When RuO4 (I-42m) (1.5 GPa) is calculated with PET-MAD-S 1.6+D3(BJ) (machine-learned potential), the lowest zone-centre optic mode frequency (negative when imaginary) is 106.8 cm⁻¹.
When HgPbCl6 (R-3) (same cell size and shape as HgSnCl6) is calculated with DFT-PBEsol, the lowest zone-centre optic mode frequency (negative when imaginary) is 37.77 cm⁻¹.
When K2Cd2OSe2 (C2/m) is calculated with DFT-PBEsol, the lowest zone-centre optic mode frequency (negative when imaginary) is 62.77 cm⁻¹.
We ran r²SCAN+D3(BJ) on wolframite-type ScNbO4 (P2/c) (biaxial ε_∥ = +3%, (001) plane) and found that its lowest zone-centre optic mode frequency (negative when imaginary) is 129.8 cm⁻¹, its average electronic part of the relative permittivity is 4.946 and its zero-frequency electronic refractive index (directional average) is 2.224.
When NiAg3 (Pmmm) is calculated with MACE-MPA-0 (machine-learned potential) (remark: doubtful: it relaxed to a cell whose proportions differ from the given one's by over 8%), the lowest zone-centre optic mode frequency (negative when imaginary) is 75.91 cm⁻¹.
When Y6Al2O (Fm-3m) is calculated with DFT-r2SCAN, the lowest zone-centre optic mode frequency (negative when imaginary) is 48.76 cm⁻¹.
We ran DFT-HSE06 on MoP (P-6m2) (-1% biaxial strain in the (11-20) plane) and found that its lowest zone-centre optic mode frequency (negative when imaginary) is 430.5 cm⁻¹.
We ran DFT-r2SCAN on L12 FePd3 (2.5 GPa) and found that its lowest zone-centre optic mode frequency (negative when imaginary) is 135.1 cm⁻¹.